Calculated properties

## Mg3ZnO4 in P3m1, -1% uniaxial strain along [0001]
DFT (r2SCAN) results
mean strain normal to the load axis: 0.280 %

## tetragonal Ta5W3 in P4/mmm, uniaxial [001] strain of -0.8%
DFT (r2SCAN) results
mean strain normal to the load axis: 0.290 %

## L10 NiFe in P4/mmm, uniaxial [110] strain of +2.25%
DFT-PBEsol results
mean strain normal to the load axis: -0.799 %

## rhombohedral PbSnTe2 in R3m, uniaxial [1-100] strain of +1.2%
hybrid DFT (HSE06) results
mean strain normal to the load axis: -0.393 %

## rhombohedral W6Cu7 in R-3m, uniaxial [1-100] strain of +3%
DFT (r2SCAN) results
mean strain normal to the load axis: -0.999 %

## rhombohedral Sc2Ru3Co in R-3m, uniaxial [0001] strain of +1%
DFT-PBEsol results
mean strain normal to the load axis: -0.265 %

## ScZrP2 in R-3m, -1.2% uniaxial strain along [0001]
DFT (r2SCAN) results
mean strain normal to the load axis: 0.360 %

## hexagonal HgO, uniaxial [11-20] strain of -1%
HSE06+D3 results
mean strain normal to the load axis: 0.235 %